Computed values

lead sulfide (PbS2) [R-3m, rhombohedral]; a learned potential, harmonic, on a structure that the potential relaxed and DFT didn't; upper-to-lower edge frequency ratio of the lowest phonon band gap (machine-learning potential, 1 if no gap) 1; E_ZP (ML potential) 32.4 meV atom⁻¹; harmonic lattice entropy at 298 K from ML force field phonons 105.6 J/(mol K)
Nb5N4 [Pm]; PET-MAD, harmonic, on a structure that the potential relaxed and DFT didn't; upper-to-lower edge frequency ratio of the lowest phonon band gap (machine-learning potential, 1 if no gap) 1.32; E_ZP (ML potential) 67.5 meV atom⁻¹; harmonic lattice entropy at 298 K from ML force field phonons 164.7 J/(mol K)